Simulation summary

crystal; space group; case; functional; remark; result
TiMo5CuAg intermetallic; Pmm2; -; HSE03; -; calculated VBM–CBM gap 0.00 eV
Tl2H2I3Br; Fmm2; -0.5% biaxial strain in the (001) plane; HISS; -; volume per atom 33.0 A^3/atom
LaYSn intermetallic; I4/mmm; -; r²SCAN; -; "real part of the relative permittivity at 633 nm -0.12; dielectric loss factor ε″ at 633 nm wavelength 17"
Mn(VO)2(PO4)2; P2_1/c; -; HSE; -; calculated direct gap Eg^dir 3.17 eV
Sc3Ni2PdGa3; P-62m; -; r²SCAN; -; "imaginary part of the interband dielectric function at 3 eV 14; imaginary part of the interband dielectric function at 5 eV 7.8"
calcium platinum aluminum silicide Ca2Pt3AlSi4; P-4m2; -; r²SCAN; -; "real part of the relative permittivity at 633 nm -6.2; dielectric loss factor ε″ at 633 nm wavelength 12"
Ba4Al5 intermetallic; P6_3/mmc; (10-10) surface plane, terminated by Al over half a plane of Ba and Ba2Al2; r²SCAN; -; surface energy per unit area 0.53 J/m²
La2AgAu3 intermetallic; Fmmm; -; r²SCAN; -; "position of the reflectivity dip 390 nm; minimum reflectance of the dip 24 %"
silver tetrathioarsenate; P-43n; -; HSE06+SOC; -; intrinsic thermopower at 900 K with a scattering rate proportional to the density of states -740 μV K⁻¹
FeSi2; Cmce; -; r²SCAN; -; "MCIA on the silicon (111) substrate for mismatch up to 2% 154 Å²; misfit strain for the best simple lattice match to Si(111) 6.9 %"
In3Au2P5; P4/mmm; -; MS1; -; volume per atom 20.8 A^3/atom
Ta2VSi2Ge; Cmmm; -; HSE03; -; DOS within ~0.2 eV of EF 0.425 states/eV per atom
Y2MnO4(AsO4); I-4m2; -; r2SCAN+U; -; E(VB) − E(VB−1) in the spin channel of the valence-band maximum 0.18 eV
Y2Si4CN6; P21/c; -; r2SCAN+U, at the ground state's structure; -; estimated EC − E_5d(Ce³⁺) 0.61 eV
calcium platinum silicide Ca3PtSi3; C2/m; -; r²SCAN; -; volume per atom 21.5 A^3/atom
francium ytterbium chloride FrYbCl3; Pm-3m; -; r2SCAN+rVV10; -; formation energy from the elements -2.60 eV/atom
BaSbSe2F; P21/c; sheet, 2 layers; rVV10; -; cleavage energy 0.45 J/m²
BaSCl; Immm; -; r2SCAN+rVV10; -; net magnetization 0.00 μB/atom
zirconium aluminum nitride Zr3Al3N; Fd-3m; -; r²SCAN; -; electronic DOS at the Fermi energy 0.47 per eV per atom
sodalite-type Cd4Al6O12S; -; -; r²SCAN; -; bulk elastic modulus 108 GPa
ZnSe (110) [F-43m]/NaHoS2 (10-14) [R-3m] heterojunction, coincidence cell 2; -; -; r2SCAN+rVV10 with HSE06 band edges; 4f levels left out; "VBO (ZnSe − NaHoS2) 0.717 eV; CBO (ZnSe − NaHoS2) -0.0521 eV"
La3Y2LuO9; P3m1; -; r²SCAN; -; calculated minimum direct energy gap 3.995 eV
Fe4Co2MnNi intermetallic; Pmmm; superlattice period 1 + 1; WC; doubtful: it includes the strain energy of another functional's geometry; formation energy from the elements 0.01 eV/atom
La5Sn; Cmmm; -; r²SCAN; -; net spin moment with SOC 0.63 μB per formula unit